GaNiLa<sub>2</sub>Si<sub>2</sub> (space group No. 44); r²SCAN; absorptive part of the interband relative permittivity at 0.5 eV 35; absorptive part of the interband relative permittivity at 0.75 eV 35; absorptive part of the interband relative permittivity at 1 eV 27; absorptive part of the interband relative permittivity at 1.25 eV 19; absorptive part of the interband relative permittivity at 1.5 eV 15; absorptive part of the interband relative permittivity at 2 eV 17
Cu3AlTe4 (space group P-43m); r²SCAN; absorptive part of the interband relative permittivity at 0.5 eV 50; absorptive part of the interband relative permittivity at 0.75 eV 14; absorptive part of the interband relative permittivity at 1 eV 5.4; absorptive part of the interband relative permittivity at 1.25 eV 2.7; absorptive part of the interband relative permittivity at 1.5 eV 1.8; absorptive part of the interband relative permittivity at 2 eV 0.70
Ga<sub>4</sub>Ti<sub>2</sub>Hf (space group No. 139); r²SCAN; absorptive part of the interband relative permittivity at 0.5 eV 45; absorptive part of the interband relative permittivity at 0.75 eV 21; absorptive part of the interband relative permittivity at 1 eV 19; absorptive part of the interband relative permittivity at 1.25 eV 18; absorptive part of the interband relative permittivity at 1.5 eV 20; absorptive part of the interband relative permittivity at 2 eV 20
Mn2Co4Ga2C (space group I4/mmm); r²SCAN; absorptive part of the interband relative permittivity at 3 eV 15; absorptive part of the interband relative permittivity at 5 eV 10
YScNi4 (space group F-43m); r²SCAN; absorptive part of the interband relative permittivity at 3 eV 11; absorptive part of the interband relative permittivity at 5 eV 7.8
Zr2RhCu (space group Amm2); r²SCAN; absorptive part of the interband relative permittivity at 0.5 eV 94; absorptive part of the interband relative permittivity at 0.75 eV 66; absorptive part of the interband relative permittivity at 1 eV 44; absorptive part of the interband relative permittivity at 1.25 eV 35; absorptive part of the interband relative permittivity at 1.5 eV 26; absorptive part of the interband relative permittivity at 2 eV 17
NiNSe (space group No. 14); r2SCAN+rVV10; absorptive part of the interband relative permittivity at 3 eV 5.4; absorptive part of the interband relative permittivity at 5 eV 3.4
Ag<sub>3</sub>Y<sub>3</sub>SbS<sub>8</sub> (space group No. 166); r²SCAN; absorptive part of the interband relative permittivity at 0.5 eV 0.27; absorptive part of the interband relative permittivity at 0.75 eV 1.1; absorptive part of the interband relative permittivity at 1 eV 1.1; absorptive part of the interband relative permittivity at 1.25 eV 0.35; absorptive part of the interband relative permittivity at 1.5 eV 0.17; absorptive part of the interband relative permittivity at 2 eV 0.36
Sc<sub>6</sub>Si<sub>2</sub>Se<sub>3</sub>S (space group No. 12); r²SCAN; absorptive part of the interband relative permittivity at 0.5 eV 8.0; absorptive part of the interband relative permittivity at 0.75 eV 5.7; absorptive part of the interband relative permittivity at 1 eV 6.4; absorptive part of the interband relative permittivity at 1.25 eV 9.4; absorptive part of the interband relative permittivity at 1.5 eV 11; absorptive part of the interband relative permittivity at 2 eV 12
Co3Ir (space group Pmm2); r²SCAN; absorptive part of the interband relative permittivity at 3 eV 18; absorptive part of the interband relative permittivity at 5 eV 6.5
AlPtPdBa (space group No. 160); r²SCAN; absorptive part of the interband relative permittivity at 0.5 eV 71; absorptive part of the interband relative permittivity at 0.75 eV 37; absorptive part of the interband relative permittivity at 1 eV 35; absorptive part of the interband relative permittivity at 1.25 eV 20; absorptive part of the interband relative permittivity at 1.5 eV 13; absorptive part of the interband relative permittivity at 2 eV 10
La<sub>6</sub>P<sub>2</sub>Se<sub>3</sub>S (space group No. 12); r2SCAN+rVV10; absorptive part of the interband relative permittivity at 3 eV 4.1; absorptive part of the interband relative permittivity at 5 eV 6.8
PtTi<sub>5</sub>Sb<sub>3</sub> (space group No. 193); r²SCAN; absorptive part of the interband relative permittivity at 0.5 eV 59; absorptive part of the interband relative permittivity at 0.75 eV 49; absorptive part of the interband relative permittivity at 1 eV 41; absorptive part of the interband relative permittivity at 1.25 eV 30; absorptive part of the interband relative permittivity at 1.5 eV 31; absorptive part of the interband relative permittivity at 2 eV 17
Y2RhGa (space group P21/m); r²SCAN; absorptive part of the interband relative permittivity at 3 eV 11; absorptive part of the interband relative permittivity at 5 eV 6.2
Ga<sub>2</sub>Pd<sub>5</sub>Mg (space group No. 139); r²SCAN; absorptive part of the interband relative permittivity at 0.5 eV 70; absorptive part of the interband relative permittivity at 0.75 eV 66; absorptive part of the interband relative permittivity at 1 eV 60; absorptive part of the interband relative permittivity at 1.25 eV 50; absorptive part of the interband relative permittivity at 1.5 eV 42; absorptive part of the interband relative permittivity at 2 eV 23
Pt<sub>7</sub>MgSb<sub>2</sub>P<sub>2</sub> (space group No. 139); r²SCAN; absorptive part of the interband relative permittivity at 0.5 eV 82; absorptive part of the interband relative permittivity at 0.75 eV 50; absorptive part of the interband relative permittivity at 1 eV 45; absorptive part of the interband relative permittivity at 1.25 eV 36; absorptive part of the interband relative permittivity at 1.5 eV 27; absorptive part of the interband relative permittivity at 2 eV 33
GaNiCoCr (space group No. 216); r²SCAN; absorptive part of the interband relative permittivity at 3 eV 13; absorptive part of the interband relative permittivity at 5 eV 8.3
AlZnAu<sub>6</sub> (space group No. 187); r²SCAN; absorptive part of the interband relative permittivity at 0.5 eV 83; absorptive part of the interband relative permittivity at 0.75 eV 52; absorptive part of the interband relative permittivity at 1 eV 29; absorptive part of the interband relative permittivity at 1.25 eV 11; absorptive part of the interband relative permittivity at 1.5 eV 9.1; absorptive part of the interband relative permittivity at 2 eV 5.2
Ti6RhSe2 (space group P-62m); r²SCAN; absorptive part of the interband relative permittivity at 3 eV 17; absorptive part of the interband relative permittivity at 5 eV 6.9
Ga<sub>2</sub>AuAgBa (space group No. 44); r²SCAN; absorptive part of the interband relative permittivity at 3 eV 7.1; absorptive part of the interband relative permittivity at 5 eV 5.1
Bi<sub>8</sub>Te<sub>3</sub> (space group No. 166); r2SCAN+rVV10; absorptive part of the interband relative permittivity at 0.5 eV 52; absorptive part of the interband relative permittivity at 0.75 eV 42; absorptive part of the interband relative permittivity at 1 eV 39; absorptive part of the interband relative permittivity at 1.25 eV 41; absorptive part of the interband relative permittivity at 1.5 eV 48; absorptive part of the interband relative permittivity at 2 eV 52
SnAg<sub>2</sub>Sc (space group No. 59); r²SCAN; absorptive part of the interband relative permittivity at 0.5 eV 32; absorptive part of the interband relative permittivity at 0.75 eV 40; absorptive part of the interband relative permittivity at 1 eV 38; absorptive part of the interband relative permittivity at 1.25 eV 31; absorptive part of the interband relative permittivity at 1.5 eV 23; absorptive part of the interband relative permittivity at 2 eV 19
NbTe<sub>2</sub> (space group No. 42); r2SCAN+rVV10; absorptive part of the interband relative permittivity at 3 eV 8.9; absorptive part of the interband relative permittivity at 5 eV 11
SrAuZn (space group C2/m); r²SCAN; absorptive part of the interband relative permittivity at 0.5 eV 74; absorptive part of the interband relative permittivity at 0.75 eV 43; absorptive part of the interband relative permittivity at 1 eV 22; absorptive part of the interband relative permittivity at 1.25 eV 13; absorptive part of the interband relative permittivity at 1.5 eV 14; absorptive part of the interband relative permittivity at 2 eV 15
Sc<sub>8</sub>C<sub>3</sub>O<sub>4</sub>N (space group No. 166); r²SCAN; absorptive part of the interband relative permittivity at 0.5 eV 0.47; absorptive part of the interband relative permittivity at 0.75 eV 0.15; absorptive part of the interband relative permittivity at 1 eV 0.07; absorptive part of the interband relative permittivity at 1.25 eV 0.24; absorptive part of the interband relative permittivity at 1.5 eV 1.6; absorptive part of the interband relative permittivity at 2 eV 3.3
Li2PtP2 (space group P4/mbm); r²SCAN; absorptive part of the interband relative permittivity at 0.5 eV 9.7; absorptive part of the interband relative permittivity at 0.75 eV 4.1; absorptive part of the interband relative permittivity at 1 eV 3.5; absorptive part of the interband relative permittivity at 1.25 eV 2.9; absorptive part of the interband relative permittivity at 1.5 eV 2.5; absorptive part of the interband relative permittivity at 2 eV 2.6
Ir<sub>2</sub>ZrCa (space group No. 123); r²SCAN; absorptive part of the interband relative permittivity at 0.5 eV 48; absorptive part of the interband relative permittivity at 0.75 eV 43; absorptive part of the interband relative permittivity at 1 eV 47; absorptive part of the interband relative permittivity at 1.25 eV 33; absorptive part of the interband relative permittivity at 1.5 eV 19; absorptive part of the interband relative permittivity at 2 eV 13
Rh<sub>4</sub>NiY<sub>2</sub>B<sub>4</sub> (space group No. 69); r²SCAN; absorptive part of the interband relative permittivity at 3 eV 9.9; absorptive part of the interband relative permittivity at 5 eV 9.0
CaSi (space group Pnma); r²SCAN; absorptive part of the interband relative permittivity at 0.5 eV 5.7; absorptive part of the interband relative permittivity at 0.75 eV 10; absorptive part of the interband relative permittivity at 1 eV 12; absorptive part of the interband relative permittivity at 1.25 eV 10; absorptive part of the interband relative permittivity at 1.5 eV 7.1; absorptive part of the interband relative permittivity at 2 eV 11
Ga<sub>5</sub>Ru<sub>6</sub>Ti (space group No. 65); r²SCAN; absorptive part of the interband relative permittivity at 0.5 eV 66; absorptive part of the interband relative permittivity at 0.75 eV 32; absorptive part of the interband relative permittivity at 1 eV 17; absorptive part of the interband relative permittivity at 1.25 eV 11; absorptive part of the interband relative permittivity at 1.5 eV 8.4; absorptive part of the interband relative permittivity at 2 eV 10
Ru<sub>3</sub>VY<sub>2</sub> (space group No. 194); r²SCAN; absorptive part of the interband relative permittivity at 0.5 eV 93; absorptive part of the interband relative permittivity at 0.75 eV 72; absorptive part of the interband relative permittivity at 1 eV 53; absorptive part of the interband relative permittivity at 1.25 eV 53; absorptive part of the interband relative permittivity at 1.5 eV 47; absorptive part of the interband relative permittivity at 2 eV 31
InRhAg<sub>2</sub> (space group No. 123); r²SCAN; absorptive part of the interband relative permittivity at 0.5 eV 49; absorptive part of the interband relative permittivity at 0.75 eV 47; absorptive part of the interband relative permittivity at 1 eV 37; absorptive part of the interband relative permittivity at 1.25 eV 25; absorptive part of the interband relative permittivity at 1.5 eV 20; absorptive part of the interband relative permittivity at 2 eV 14